Compound	Space group	Theory	Result
MgIrSn	Pnma	r2SCAN	conventional cell volume 247.9 Å³; number of atoms in the cell 12
Sc$_{2}$Cu$_{2}$Zn$_{15}$	R-3m	r2SCAN	unit-cell volume (hexagonal axes, 57 atoms) 835.1 Å³
ordered Na$_{0.5}$Li$_{0.5}$NbO$_{3}$	R3	PBE	volume of the conventional unit cell (hexagonal axes) 353.7 Å³; number of atoms in the cell 30; volume per atom 11.79 Å³
CaScSb	I4/mmm	r2SCAN	volume of the unit cell (12 atoms) 332.5 Å³
CsCl-type iron rhodium	-	MACE-MPA-0 (machine-learned potential)	unit cell volume 27.45 Å³; number of formula units Z 1; volume per atom 13.72 Å³
inverse spinel nickel ferrite	Imma	PBE+U	unit-cell volume 302.4 Å³; number of atoms in the cell 28; volume per atom 10.80 Å³
Sc6AlInN8	P2/m	PBE	unit cell volume 181.8 Å³; number of formula units Z 1
LuMgF$_{5}$	C2/c	r2SCAN	conventional cell volume 380.6 Å³; number of formula units Z 4